r2SCAN predicts that Al₄HfSc (F4̄3m) has a cell volume V of 419.3 Å³ and a number of formula units Z of 4. MACE-MPA-0 (machine-learned potential) predicts that CaCd₂N₂ (I4/mmm) has a cell volume V of 172.7 Å³, a number of formula units Z of 2 and a volume per atom of 17.27 Å³. PBEsol predicts that Ta₃Hf₃C₄ (P3m1) has a cell volume V of 139.1 Å³, a number of atoms in the cell of 10 and a volume per atom of 13.91 Å³. MS2 predicts that trigonal strontium digermanide has a cell volume V (3 atoms) of 75.21 Å³. r2SCAN+rVV10 predicts that α-arsenic selenide has a cell volume V (20 atoms) of 523.0 Å³ and a volume per atom of 26.15 Å³. PBEsol predicts that ordered In₀.₈Al₀.₂Sb (I4̄m2) has a cell volume V of 669.7 Å³ and a number of atoms in the cell of 20. LDA predicts that γ-germanium telluride (remark: doubtful) has a cell volume V of 207.8 Å³, a number of atoms in the cell of 8 and a volume per atom of 25.98 Å³. PBEsol predicts that Au₂LuYBa₂Te₆ (C2/m) has a cell volume V of 727.2 Å³ and a number of formula units Z of 2.